Calculated properties

Cu₈In (space group I4/mmm, #139)
functional: PET-MAD-S 1.6 (machine-learned potential)
bulk modulus: 122 GPa